Compound, Space group, Method, Remark, Result
SrV11As8O35, P4, r²SCAN+U, the magnetic order is undecided, total magnetic moment 3.00 μB/formula unit
Cs4SrBi2, P42/mcm, r²SCAN+rVV10, -, magnetic moment per formula unit 0.00 μB
Na2PtO2, Immm, r2SCAN, -, total magnetic moment 0.00 μB/formula unit
KNaCaSiS4, P2, HSE06, -, total moment μ_tot 0.00 μB per formula unit
TbPdC2, Amm2, MS-B86bl, another spin order may be lower, magnetic moment per formula unit 5.89 μB
GdAuGe3, Cmmm, PBE+U, -, magnetic moment 0.00 μB per formula unit
RhCo3, P63/mmc, HSE03, "doubtful: the cells may be in different spin or electronic states, so their differences needn't come from the stated change", net magnetic moment 6.78 μB/formula unit
PdPb3, Cmce, r²SCAN+rVV10, -, magnetic moment 0.00 μB/formula unit